DFT results

CaZnOSe (space group P63mc) by DFT-PBEsol (remark: without LO-TO splitting) => highest-frequency Γ mode without LO–TO splitting 590 1/cm
Sc7As5Te2 (space group #166), (01-12) face by DFT-PBEsol => E_surf 1.0 J m⁻²
Ti6IrP2 (space group P-62m) by DFT-r2SCAN => ρλ along the worst axis 32.2 ×10⁻¹⁶ Ω m²
Lu2FeS4 (space group #227) by DFT-r2SCAN => Vzz at the S nucleus 4.45 ×10²¹ V/m², quadrupole asymmetry parameter for sulfur 0.18, S NQCC (absolute value) 7.47 MHz, highest-frequency S NQR line 3.75 MHz
CaMgS2 (space group #123) by TASK => calculated E_gap 4.1 eV
GeSF2 (space group Pnna) by r2SCAN+rVV10 => F 2p PDOS per atom integrated over occupied states 5.5, mean energy of the filled fluorine 2p states measured from the valence band edge -4.06 eV
TaPd2Pt (space group I4/mmm) by DFT-r2SCAN => density of states at the Fermi level 0.37 per eV per atom
FrK4Cl5 (space group #71) by r2SCAN+rVV10 shifted to the HSE06 gap => n(0) 1.56, high-frequency dielectric constant ε∞ 2.45, n(589 nm) 1.58, Δn (long-wavelength limit) 0.003, double refraction for 589 nm light 0.004, Abbe number (νd) 49